Calculated properties

| compound | symmetry | functional | E_form [eV/atom] | measured |
|---|---|---|---|---|
| niobium pentoxide | No. 10 | DFT-HSE06 | -2.71 | Nb2O5 (phase not stated): formation enthalpy -1901 kJ/mol, or -2.815 eV/atom (298 K) |
| NdAlO3 | R-3c | DFT-r2SCAN | -3.58 | formation enthalpy -1794.1 kJ/mol, or -3.7189 eV/atom (perovskite, 298 K) |
| LiMg3(PO4)(P2O7) | Pnma | DFT-r2SCAN | -2.77 | - |
| YB6 | Pm-3m | PET-OMAD-S (machine-learned potential) | -0.40 | - |
| titanium platinum silicide TiPt3Si4 | No. 6 | DFT-PBE | -0.61 | - |
| potassium bismuth sulfide | No. 166 | optB88-vdW | -1.01 | - |
| Li5MnN4 | Pmmn | DFT-PBE | -0.53 | - |
| W3Ta2 intermetallic | No. 166 | SevenNet-l3i5 (machine-learned potential) | -0.15 | - |
| Al2CF2 | No. 119 | r2SCAN+D4 | -1.96 | - |
| TiAg2In intermetallic | No. 225 | PET-OMAD-S (machine-learned potential) | -0.04 | - |
| LaYNi4 intermetallic | No. 216 | DFT-r2SCAN | -0.29 | - |
| Eu2Pt2SiP | No. 187 | DFT-PBE | -1.11 | - |
| ThH2Br2 | No. 115 | optB86b-vdW | -1.00 | - |
| potassium beryllium sulfide K2BeS2 | No. 72 | DFT-r2SCAN | -1.34 | - |
| sodium barium cobalt hydride NaBaCoH6 | No. 129 | DFT-r2SCAN | -0.42 | - |
| Mo2Se3Te | Cm | DFT (LDA) | -0.55 | - |